DFT results

Calculations on TaO2I (Cmcm) with r2SCAN yield a magnetic moment of 0.00 μB/formula unit.
Calculations on Fe₂Pt₂PdMn₂Ni (#12) with r2SCAN (remark: another spin order may be lower) yield a total spin moment of 16.37 μB/formula unit.
Calculations on Mn₂Ni₂GeTe (#122) with r2SCAN yield a magnetic moment of 8.06 μB/formula unit.
Calculations on BaBeAsH (#156) with r2SCAN yield a total spin moment of 0.00 μB/formula unit.
Calculations on Ru2IrRhCo (C2/c) with r2SCAN (remark: another spin order may be lower) yield a magnetic moment of 1.64 μB per formula unit.
Calculations on murdochite-type Mg₆MnO₈ with HSE06 yield a magnetic moment of 0.00 μB per formula unit.
Calculations on Na₂PdH₃ (#71) with r2SCAN yield a magnetic moment of 0.00 μB/formula unit.
With r2SCAN, we obtain for Gd₂TiO₅ (#62) a total spin moment per formula unit of 0.00 μB.
With HSEsol, we obtain for ZnCr2Se4 (Fd-3m) a magnetic moment of 6.00 μB per formula unit.
With r2SCAN, we obtain for HfTiN₂ (#166) a total spin moment of 0.00 μB per formula unit.
With PBEsol, we obtain for KAgMnCl₆ (#149) (remark: another spin order may be lower) a net moment per formula unit of 3.00 μB.
Calculations on Hf₈Cd₂Al₂N₅ (#164) with r2SCAN yield a total magnetic moment per formula unit of 0.00 μB.
Calculations on C15 TiCo₂ (#227) with PBE yield a magnetic moment of 1.01 μB/formula unit.
With r2SCAN+rVV10, we obtain for RbLaS2 (R-3m) a net magnetic moment of 0.00 μB per formula unit.
With PBE+U, we obtain for BaLa₂Mn₂O₇ (#63) (remark: another spin order may be lower) a magnetic moment per formula unit of 8.00 μB.
Calculations on CeMnCuGe₂ (#119) with r2SCAN+SOC (remark: another spin order may be lower) yield a magnetic moment of 4.63 μB/formula unit.
With r2SCAN, we obtain for Zr₆CoCu (#139) a net magnetic moment of 1.07 μB per formula unit.
Calculations on CrZrF₆ (#2) with r2SCAN+U yield a total magnetic moment of 0.00 μB/formula unit.
Calculations on ZrNbSi₂P₅ (#160) with r2SCAN+D4 (remark: the magnetic order is undecided) yield a total spin moment of 0.49 μB per formula unit.
With PBEsol, we obtain for cubic CaRuO₃ (remark: another spin order may be lower) a magnetic moment of 1.56 μB/formula unit.
Calculations on Co₃PtCu₄ (#10) with OFR2 (remark: another spin order may be lower) yield a magnetic moment of 5.40 μB/formula unit.
With r2SCAN+U, we obtain for SrTi₁₆V₇O₄₀ (#2) (remark: the magnetic order is undecided) a magnetic moment of 3.00 μB/formula unit.
With r2SCAN, we obtain for Li₂Ba (#74) a magnetic moment per formula unit of 0.00 μB.
With r2SCAN, we obtain for CaCoGe₃ (#107) a magnetic moment of 0.00 μB per formula unit.